DFT results

monoclinic Mn2SiGe (space group P21, No. 4) (-1.6% biaxial strain parallel to (001)) was studied in PBEsol+DMFT, where its linear specific heat coefficient γ equals 23.976 mJ/(mol K²).

Experiment gives ZrSiO4 (I41/amd) a standard entropy of 20.2 cal/(mol K) (zircon, 298 K). Within r2SCAN, zircon-type ZrSiO4 is found to have a vib. entropy (50 K) of 2.4 J/(mol K), a vib. entropy (100 K) of 14.4 J/(mol K), a vib. entropy (200 K) of 50.4 J/(mol K), a vib. entropy (298 K) of 85.2 J/(mol K), a vib. entropy (600 K) of 166.8 J/(mol K) and a vib. entropy (1000 K) of 237.0 J/(mol K).

orthorhombic Au-Sn compound AuSn5 (space group Cmmm, No. 65) was studied in r2SCAN, where its energy above hull (E_hull) equals 229 meV per atom, its crystal binding energy relative to isolated atoms equals 3.11 eV per atom, its electronic DOS g(E_F) equals 0.46 per eV per atom, its unenhanced Sommerfeld coefficient γ equals 6.54 mJ/(mol K²), its ρ equals 8.51 g/cm^3 and its SOC-corrected formation energy equals 0.189 eV per atom.

tetragonal Co-Ag-Au-In compound CoAg2AuIn2 (space group P-4m2, No. 115) (constrained to the CoPd2AuIn2 lattice) was studied in PBEsol+DMFT, where its linear specific heat coefficient γ equals 9.342 mJ/(mol K²).

Within r2SCAN+rVV10, Mg3Ga2Se6 (space group R3) is found to have a vib. entropy (50 K) of 54 J/(mol K), a vib. entropy (100 K) of 140 J/(mol K), a vib. entropy (200 K) of 280 J/(mol K), a vib. entropy (298 K) of 378 J/(mol K), a vib. entropy (600 K) of 562 J/(mol K) and a vib. entropy (1000 K) of 701 J/(mol K).

Within r2SCAN, orthorhombic Ti-Ni-Cu compound TiNi2Cu (space group Pmmn, No. 59) is found to have a heat capacity at constant volume (50 K) of 16.0 J/(mol K), a heat capacity at constant volume (100 K) of 53.6 J/(mol K), a heat capacity at constant volume (200 K) of 83.6 J/(mol K), a heat capacity at constant volume (298 K) of 92.0 J/(mol K), a heat capacity at constant volume (600 K) of 97.6 J/(mol K) and a heat capacity at constant volume (1000 K) of 99.2 J/(mol K).

Within r2SCAN, monoclinic Tm2OS2 (space group P21/c, No. 14) is found to have a heat capacity at constant volume (50 K) of 27.5 J/(mol K), a heat capacity at constant volume (100 K) of 62.0 J/(mol K), a heat capacity at constant volume (200 K) of 97.0 J/(mol K), a heat capacity at constant volume (298 K) of 110.0 J/(mol K), a heat capacity at constant volume (600 K) of 120.5 J/(mol K) and a heat capacity at constant volume (1000 K) of 123.0 J/(mol K).

Within r2SCAN, orthorhombic Sc-Fe-Ga compound ScFeGa2 (space group Pnma, No. 62) is found to have an energy above hull (E_hull) of 49 meV per atom, a crystal binding energy relative to isolated atoms of 4.02 eV per atom, an electronic DOS g(E_F) of 0.42 per eV per atom, an unenhanced Sommerfeld coefficient γ of 3.96 mJ/(mol K²) and a ρ of 6.19 g/cm^3.

Within PBEsol+DMFT, the (11-20) hexagonal tantalum niobium vanadium nitride Ta2NbVN4 surface (space group P-6m2, No. 187) (7.2 Å thin film) is found to have a linear specific heat coefficient γ of 17.920 mJ/(mol K²).

Within r2SCAN+rVV10, Th3P4-type Th3As4 is found to have a heat capacity at constant volume (50 K) of 66.5 J/(mol K), a heat capacity at constant volume (100 K) of 128.8 J/(mol K), a heat capacity at constant volume (200 K) of 161.0 J/(mol K), a heat capacity at constant volume (298 K) of 168.0 J/(mol K), a heat capacity at constant volume (600 K) of 172.9 J/(mol K) and a heat capacity at constant volume (1000 K) of 174.3 J/(mol K).

Within r2SCAN, orthorhombic V-Mn-Pd compound VMnPd4 (space group Pmmm, No. 47) is found to have an energy above hull (E_hull) of 33 meV per atom, a crystal binding energy relative to isolated atoms of 4.40 eV per atom, an electronic DOS g(E_F) of 0.60 per eV per atom, an unenhanced Sommerfeld coefficient γ of 8.58 mJ/(mol K²) and a ρ of 10.04 g/cm^3.

Within PBEsol+DMFT, cubic Cr-Ir compound CrIr3 (space group Pm-3m, No. 221) (+1.5% biaxial strain parallel to (110)) is found to have a linear specific heat coefficient γ of 19.500 mJ/(mol K²).

Zn3BeTe4 (space group P63mc) was studied in r2SCAN+rVV10, harmonic, where its high-to-low edge ratio of the lowest-lying vibrational band gap at the r2SCAN level (1 if no gap opens) equals 1.16, its ZPVE (r²SCAN) equals 30.5 meV per atom and its entropy of lattice vibrations at 298 K at the r2SCAN level equals 296.0 J/(mol K).

Within PBEsol+DMFT, HfPd8 (space group I4/mmm) (+2% uniaxial strain along [001]) is found to have a linear specific heat coefficient γ of 13.662 mJ/(mol K²).

monoclinic Ag2Al2SeS3 (space group C2, No. 5) was studied in PET-OMAD-S (machine-learned potential), where its average linear thermal expansion coefficient at 300 K equals 3.885 ppm/K, its Grüneisen parameter at 300 K equals 0.455, its constant-pressure heat capacity (Cp) at 300 K equals 178.64 J/(mol K) and its entropy (298.15 K) equals 263.76 J/(mol K).

monoclinic La4N2Te2S (space group C2/m, No. 12) was studied in r2SCAN+rVV10, where its heat capacity at constant volume (50 K) equals 79.2 J/(mol K), its heat capacity at constant volume (100 K) equals 140.4 J/(mol K), its heat capacity at constant volume (200 K) equals 187.2 J/(mol K), its heat capacity at constant volume (298 K) equals 204.3 J/(mol K), its heat capacity at constant volume (600 K) equals 218.7 J/(mol K) and its heat capacity at constant volume (1000 K) equals 222.3 J/(mol K).

orthorhombic zirconium silver carbide Zr3AgC (space group Cmcm, No. 63) was studied in r2SCAN, where its energy above hull (E_hull) equals 16 meV per atom, its crystal binding energy relative to isolated atoms equals 5.99 eV per atom, its electronic DOS g(E_F) equals 0.60 per eV per atom, its unenhanced Sommerfeld coefficient γ equals 7.05 mJ/(mol K²) and its ρ equals 7.12 g/cm^3.

Within r2SCAN, cubic nickel manganese telluride NiMn2Te4 (space group Fd-3m, No. 227) is found to have an energy above hull (E_hull) of 68 meV per atom, a crystal binding energy relative to isolated atoms of 3.26 eV per atom, an electronic DOS g(E_F) of 0.59 per eV per atom, an unenhanced Sommerfeld coefficient γ of 9.73 mJ/(mol K²), a ρ of 6.43 g/cm^3 and a SOC-corrected formation energy of -0.371 eV per atom.

SnPt3O8 (space group C2/m) was studied in PBEsol, where its average linear thermal expansion coefficient at 300 K equals 5.289 ppm/K, its Grüneisen parameter at 300 K equals 1.211, its constant-pressure heat capacity (Cp) at 300 K equals 216.4 J/(mol K) and its entropy (298.15 K) equals 204.1 J/(mol K).

Within r2SCAN+rVV10, cubic rubidium lead chloride Rb2PbCl6 (space group Fm-3m, No. 225) is found to have a vib. entropy (50 K) of 83.7 J/(mol K), a vib. entropy (100 K) of 181.8 J/(mol K), a vib. entropy (200 K) of 313.2 J/(mol K), a vib. entropy (298 K) of 397.8 J/(mol K), a vib. entropy (600 K) of 550.8 J/(mol K) and a vib. entropy (1000 K) of 665.1 J/(mol K).

Within r2SCAN, Ba6Rh2PtAu (space group R3) is found to have an energy above hull (E_hull) of 68 meV per atom, a crystal binding energy relative to isolated atoms of 3.64 eV per atom, an electronic DOS g(E_F) of 0.68 per eV per atom, an unenhanced Sommerfeld coefficient γ of 16.0 mJ/(mol K²), a ρ of 6.10 g/cm^3 and a SOC-corrected formation energy of -0.397 eV per atom.

Within r2SCAN, tetragonal V-W-Mo compound VWMo2 (space group P4/mmm, No. 123) is found to have an energy above hull (E_hull) of 10 meV per atom, a crystal binding energy relative to isolated atoms of 6.08 eV per atom, an electronic DOS g(E_F) of 0.42 per eV per atom, an unenhanced Sommerfeld coefficient γ of 3.92 mJ/(mol K²), a ρ of 11.73 g/cm^3 and a SOC-corrected formation energy of -0.096 eV per atom.

Within PBEsol+DMFT, ScAlRu2 (space group Fm-3m) is found to have a linear specific heat coefficient γ of 11.680 mJ/(mol K²).

As measured, V (Im-3m) has a Sommerfeld coefficient of 9.3 mJ/(mol K²) (low-temperature heat capacity). Within PBEsol+DMFT, cubic V (space group Pm-3n, No. 223) is found to have a linear specific heat coefficient γ of 2.914 mJ/(mol K²).

trigonal Co-Al-Sn compound Co2AlSn2 (space group P-3m1, No. 164) (-1% biaxial strain parallel to (10-10)) was studied in PBEsol+DMFT, where its linear specific heat coefficient γ equals 5.250 mJ/(mol K²).

Within r2SCAN+rVV10, SrP (space group P-62m) is found to have a heat capacity at constant volume (50 K) of 14.2 J/(mol K), a heat capacity at constant volume (100 K) of 31.2 J/(mol K), a heat capacity at constant volume (200 K) of 43.2 J/(mol K), a heat capacity at constant volume (298 K) of 46.6 J/(mol K), a heat capacity at constant volume (600 K) of 49.0 J/(mol K) and a heat capacity at constant volume (1000 K) of 49.6 J/(mol K).

Within PBEsol+DMFT, cubic ruthenium aluminum silicide Ru2AlSi (space group Fm-3m, No. 225) (uniaxially strained by -0.5% along [110]) is found to have a linear specific heat coefficient γ of 4.244 mJ/(mol K²).

Within r2SCAN, tetragonal cesium plutonium oxide Cs3Pu2O7 (space group I4/mmm, No. 139) is found to have an energy above hull (E_hull) of 90 meV per atom, a crystal binding energy relative to isolated atoms of 4.87 eV per atom, an electronic DOS g(E_F) of 0.27 per eV per atom, an unenhanced Sommerfeld coefficient γ of 7.6 mJ/(mol K²), a ρ of 7.36 g/cm^3 and a SOC-corrected formation energy of -2.569 eV per atom.

Mn4GeC2As (space group P-6m2) was studied in PBEsol+DMFT, where its linear specific heat coefficient γ equals 125.60 mJ/(mol K²).

Within r2SCAN, AgMgF6 (space group P-1) is found to have a heat capacity at constant volume (50 K) of 30.4 J/(mol K), a heat capacity at constant volume (100 K) of 80.8 J/(mol K), a heat capacity at constant volume (200 K) of 140.8 J/(mol K), a heat capacity at constant volume (298 K) of 167.2 J/(mol K), a heat capacity at constant volume (600 K) of 190.4 J/(mol K) and a heat capacity at constant volume (1000 K) of 196.0 J/(mol K).

Ag2P2O7 (space group C2/c) was studied in r2SCAN, where its vib. entropy (50 K) equals 25 J/(mol K), its vib. entropy (100 K) equals 70 J/(mol K), its vib. entropy (200 K) equals 151 J/(mol K), its vib. entropy (298 K) equals 218 J/(mol K), its vib. entropy (600 K) equals 368 J/(mol K) and its vib. entropy (1000 K) equals 497 J/(mol K).

trigonal Ru-Mn compound Ru2Mn (space group P-3m1, No. 164) (constrained to the Fe2Mn lattice) was studied in PBEsol+DMFT, where its linear specific heat coefficient γ equals 32.70 mJ/(mol K²).